Q: What does r2SCAN meta-GGA give for YBiIrO6 (space group P-31c)?
A: The conduction-band density-of-states effective mass is 6.7 m_0, the effective density of states in the conduction band at 300 K is 4.4e+20 cm^-3, the separation between the lowest conduction band and the next one of the same spin is 0.04 eV, the hole eff. mass is 0.63 m_0, the density of states effective mass of holes is 0.60 m_0 and the effective density of states in the valence band at 300 K is 1.2e+19 cm^-3.

Task: estimate the HSE06 hybrid DFT result for InAl₃BN₅ (space group Cm).
Answer: calculated smallest valence-to-conduction band gap at the same k-point 3.498 eV

Q: What does r2SCAN+rVV10 give for Sr₂PdAu₃Sb₄ (space group P4̄m2)?
A: The ħω_p is 3.75 eV, the √⟨v_F²⟩ is 6.50 ×10⁵ m/s, the interconnect figure of merit ρλ is 25.3 ×10⁻¹⁶ Ω m², the minimum plasma frequency is 3.19 eV, the ωp,max is 4.00 eV and the resistivity × MFP along the best axis is 22.7 ×10⁻¹⁶ Ω m².

Task: estimate the r2SCAN + SOC result for Hg2As3Br (space group C2/c) (remark: The undoped crystal's own electrons and holes change the coefficient by 10 μV/K or more up to 10¹⁸ per cm³ at 900 K, and the second set's often at heavier doping and lower temperature too. Those values hang on the gap, and on giving electrons and holes the same relaxation time. r2SCAN usually makes a gap too narrow. HSE06 gives these bands a gap of 1.45 eV).
Answer: σ/τ at zero doping and T = 600 K 0.00011 ×10¹⁸ per Ω m s and σ/τ at zero doping and T = 900 K 0.0092 ×10¹⁸ per Ω m s

Q: What does r2SCAN with HSE06 band edges give for interstitial W in C (space group Fd-3m)?
A: The ZPL energy for hole capture by the -1 charge state is 3.82 eV, the Franck–Condon relaxation energy on hole trapping by the -1 charge state is 0.15 eV, the average phonon energy for hole capture in charge state -1 is 110 meV, the lower bound on the Huang–Rhys factor S for hole capture in charge state -1 is 1.3, the crossing-point barrier for nonradiative multiphonon hole capture by the center in charge state -1 is 22.74 eV and the emission peak energy for radiative hole capture in charge state -1 is 3.67 eV.

Task: estimate the MACE-MPA-0 (machine-learned potential) result for lead(II) oxide (PbO) (space group Fm3̄m).
Answer: G_Hill 32.52 GPa, Young's modulus (Voigt–Reuss–Hill average) 87.44 GPa, C11 151.2 GPa, C12 64.73 GPa, C44 26.85 GPa and Poisson's ratio (Hill) 0.344

Q: What does r2SCAN meta-GGA give for ZrFePt₂ (space group I4/mmm)?
A: The V/N is 15.8 Å³/atom.

Task: estimate the HSE06, on the structure from r2SCAN result for Cr₄Ti₅GeO₁₈ (space group P1).
Answer: optical dielectric constant 5.26